First-principles data

## TeSe2 (space group P-3m1)
DFT-LDA results
remark: doubtful: it includes the strain energy of another functional's geometry
energy relative to the P41212 phase: -172.0 meV atom⁻¹